rhombohedral bismuth ferrite (R3c) / CHGNet 0.3.0 (machine-learned potential) / unit-cell volume (hexagonal axes, Z = 6) 385.1 Å³
Cs₂O₈IBr (I4̄m2) / r²SCAN+D3(BJ)-ATM / unit cell volume (24 atoms) 499.8 Å³
HfPd2Pt6 (P-31m) / DFT (r2SCAN) / cell volume 140.0 Å³ / number of atoms in the cell 9 / volume per atom 15.55 Å³
Au2SbO3 (P21/c) / r²SCAN+rVV10 / unit cell volume (72 atoms) 956.2 Å³
Zn₄SSe₃ (Pm) / SevenNet-0 (machine-learned potential) / unit cell volume 182.3 Å³ / number of formula units Z 1
Mn-Rh-Co-Zn compound MnRhCoZn (F4̄3m) / DFT-PBEsol / unit cell volume (16 atoms) 193.3 Å³
Bi4V2O11 (Cm) / DFT (r2SCAN) / volume of the unit cell (34 atoms) 513.4 Å³
Ba₂IrC₆ (barium iridium carbide) (Fm3̄m) / DFT-PBEsol / conventional cell volume 458.7 Å³ / number of formula units Z 4
Cd₃ZnS₃Se (R3m) / PET-OMat-S+D3(BJ) (machine-learned potential) / unit cell volume (hexagonal axes) 587.0 Å³ / number of atoms in the cell 24 / volume per atom 24.46 Å³
Mn-Co-Al compound Mn₂Co₃Al (Cmmm) / DFT-PBEsol / unit cell volume 133.4 Å³ / number of atoms in the cell 12
Hf₄TiSe₈Te₂ (P3m1) / r²SCAN+rVV10 / volume of the unit cell 385.5 Å³ / number of formula units Z 1 / volume per atom 25.70 Å³
Mg₃Pt₂ZnSi₂ (magnesium platinum zinc silicide) (P3m1) / rVV10 / volume of the unit cell (8 atoms) 136.4 Å³ / volume per atom 17.05 Å³
Na₃GdI₆ (sodium gadolinium iodide) (C2) / r²SCAN+rVV10 / unit cell volume 753.4 Å³ / number of atoms in the cell 20
Cs₂CdGe₃Se₈ (P2₁2₁2₁) / HSE06+D3 / volume of the conventional unit cell (56 atoms) 1656 Å³
Li-Mg-Pb compound Li₂MgPb (F4̄3m) / DFT (r2SCAN) / unit cell volume 323.7 Å³ / number of atoms in the cell 16 / volume per atom 20.23 Å³
Hf-Ti-Cu-In compound HfTiCu₄In₂ (P4/mmm) / OFR2 / cell volume 121.8 Å³ / number of formula units Z 1
Cr₃F₈ (chromium fluoride) (Immm) / DFT (r2SCAN) / cell volume 281.2 Å³ / number of formula units Z 2 / volume per atom 12.78 Å³
orthorhombic ytterbium fluoride / DFT (r2SCAN) / unit-cell volume 186.9 Å³ / number of formula units Z 4
Ba2In2Sb3 (C2/m) / DFT (r2SCAN) / volume of the unit cell (Z = 4) 1018 Å³
Cu2MgSiS4 (Pmn21) / PBE+D3 / unit cell volume 293.0 Å³ / number of formula units Z 2
KInO₂ (potassium indium oxide) (P6₃/mmc) / r²SCAN+D4 / cell volume V (8 atoms) 114.8 Å³ / volume per atom 14.35 Å³
fluorite ruthenium dioxide / MACE-MPA-0 (machine-learned potential) / volume of the conventional unit cell 116.3 Å³ / number of atoms in the cell 12
ScAl₃N₄ (scandium aluminum nitride) (Pm) / PET-OMAD-S (machine-learned potential) / unit-cell volume 90.50 Å³ / number of formula units Z 1
BiSc₂O₃Cl₃ (P31m) / r²SCAN+rVV10 / unit-cell volume (9 atoms) 163.3 Å³